Simulation summary

According to DFT-r2SCAN, conichalcite (CaCu(AsO$_4$)(OH)) has a c$_v$ at 298 K of 0.597 kJ/(kg K).

At the r2SCAN+rVV10 level, AgPb2Br5 (C2/c) shows a c$_v$ at 298 K of 0.213 kJ/(kg K).

At the DFT-r2SCAN level, Bi2O(PO4) (C2/c) shows a c$_v$ at 298 K of 0.278 kJ/(kg K).

At the DFT-r2SCAN level, 2H delafossite AgAlO$_2$ shows a c$_v$ at 298 K of 0.436 kJ/(kg K).

At the r2SCAN+rVV10 level, C$_6$H$_{12}$MnN$_8$O$_4$ (P$\bar{1}$) shows a c$_v$ at 298 K of 1.10 kJ/(kg K).

According to DFT-r2SCAN, Sr$_2$Cu(PO$_4$)$_2$ (C2/m) has a c$_v$ at 298 K of 0.523 kJ/(kg K).

At the DFT-r2SCAN level, Ba(PF$_6$)F (P$\bar{1}$) shows a c$_v$ at 298 K of 0.557 kJ/(kg K).

According to DFT-r2SCAN, ternesite (Ca$_5$Si$_2$O$_8$(SO$_4$)) has a c$_v$ at 298 K of 0.727 kJ/(kg K).

According to DFT-r2SCAN, Y$_2$Si$_2$O$_7$ (P2$_1$/m) has a c$_v$ at 298 K of 0.542 kJ/(kg K).

According to DFT-r2SCAN, BaBe$_2$N$_2$ (barium beryllium nitride) (I4/mcm) has a c$_v$ at 298 K of 0.434 kJ/(kg K).

According to r2SCAN+rVV10, Cs$_2$(N$_3$)Br (P4/mbm) has a c$_v$ at 298 K of 0.315 kJ/(kg K).

At the r2SCAN+rVV10 level, Zn(AsF6)2 (P-1) shows a c$_v$ at 298 K of 0.652 kJ/(kg K).